Computed values

r2SCAN+D3(BJ) run on ZrTi2Te6 in P-31m, #162 finished: unit cell volume = 254.9 Å³, number of atoms in the cell = 9
HSE06+D3(BJ) run on YHgNS in R-3m, #166 finished: unit cell volume (hexagonal axes) = 454.0 Å³, number of atoms in the cell = 24
r2SCAN+rVV10 run on CdBe3S4 in I-42m, #121 finished: volume of the unit cell (16 atoms) = 265.6 Å³
r2SCAN+rVV10 run on K5Pb3As3 in Pnma finished: unit cell volume = 1533 Å³, number of formula units Z = 4
MACE-MPA-0+D3(BJ) (machine-learned potential) run on Ge3AsP2 in C2/m, #12 finished: volume of the conventional unit cell = 520.3 Å³, number of formula units Z = 4, volume per atom = 21.68 Å³
GGA-PBE run on SnO2 in P42/nmc, #137 finished: cell volume V = 71.43 Å³, number of atoms in the cell = 6, volume per atom = 11.90 Å³
PET-OMAD-S (machine-learned potential) run on PbSi6C7 in R3m finished: unit-cell volume (hexagonal axes) = 475.9 Å³, number of formula units Z = 3
HSE06+D3 run on PbSnTeSe in R3m, #160 finished: unit cell volume (hexagonal axes) = 348.7 Å³, number of atoms in the cell = 12
MACE-MPA-0 (machine-learned potential) run on 2H delafossite CuInO2 finished: cell volume (Z = 2) = 115.2 Å³
r2SCAN+SOC run on MgRh2In in Fm-3m, #225 finished: cell volume = 249.1 Å³, number of formula units Z = 4
PW91 run on B2 CoAl in Pm-3m finished: cell volume V = 23.26 Å³, number of formula units Z = 1
r2SCAN+rVV10 run on PbTi2O6 in C2/m, #12 finished: unit cell volume = 215.1 Å³, number of formula units Z = 2
r2SCAN meta-GGA run on Cu2Al2TeSeS2 in P1, #1 finished: unit-cell volume = 169.5 Å³, number of atoms in the cell = 8
Stillinger-Weber (force field) run on CdZnS2 in Pmc21, #26 finished: volume of the conventional unit cell (8 atoms) = 177.4 Å³, volume per atom = 22.18 Å³
MACE-MPA-0 (machine-learned potential) run on Y6In2N in Fm-3m finished: unit cell volume (36 atoms) = 924.8 Å³
r2SCAN+U run on LiNiIrF6 in P42nm, #102 finished: conventional cell volume = 200.9 Å³, number of atoms in the cell = 18
PBE+U run on CaHoV2O6 in Pc finished: unit cell volume (20 atoms) = 228.0 Å³, volume per atom = 11.40 Å³
r2SCAN+rVV10 run on ZnPbSbAs in Cc finished: volume of the unit cell (16 atoms) = 467.4 Å³, volume per atom = 29.21 Å³
r2SCAN meta-GGA run on CsCuC2 in P42/mmc, #131 finished: conventional cell volume (8 atoms) = 224.1 Å³
PET-MAD-S 1.6 (machine-learned potential) run on CsBrI2 in R-3m, #166 finished: unit cell volume (hexagonal axes) = 555.0 Å³, number of atoms in the cell = 12
PET-OMAD-S (machine-learned potential) run on Ta3NbC2N2 in I4/mmm, #139 finished: cell volume = 171.3 Å³, number of atoms in the cell = 16, volume per atom = 10.71 Å³
r2SCAN meta-GGA run on Rh3Ga2Ge5 in I-43m, #217 finished: unit-cell volume (Z = 4) = 652.8 Å³, volume per atom = 16.32 Å³
GFN1-xTB (tight binding) run on W4S7Se in P3m1, #156 finished: unit cell volume = 207.1 Å³, number of atoms in the cell = 12
r2SCAN meta-GGA run on Cd3ZnSSe3 in P3m1, #156 finished: conventional cell volume = 211.9 Å³, number of atoms in the cell = 8, volume per atom = 26.49 Å³
PET-OMat-S (machine-learned potential) run on Cr3N2 in R-3m finished: unit-cell volume (hexagonal axes, Z = 3) = 142.3 Å³
GGA-PBEsol run on BaAuZn in Cmcm finished: unit cell volume (12 atoms) = 319.9 Å³
PBE+U run on Sr5Fe2IrO10 in I4/mmm, #139 finished: cell volume (Z = 2) = 527.4 Å³, volume per atom = 14.65 Å³
PET-OMAD-S+D3(BJ) (machine-learned potential) run on O1-NiO2 finished: conventional cell volume = 29.24 Å³, number of atoms in the cell = 3, volume per atom = 9.746 Å³
MACE-MPA-0 (machine-learned potential) run on CuBiO2 in R-3m, #166 finished: conventional cell volume (hexagonal axes) = 164.7 Å³, number of atoms in the cell = 12
HSEsol run on Ca2Co3Au in R-3m, #166 finished: unit-cell volume (hexagonal axes) = 317.3 Å³, number of atoms in the cell = 18
r2SCAN+rVV10 run on FrNpTe2 in P63/mmc, #194 finished: cell volume = 335.0 Å³, number of atoms in the cell = 8
GGA-PBEsol run on Ti2IrIn in P4/nmm, #129 finished: conventional cell volume = 135.0 Å³, number of atoms in the cell = 8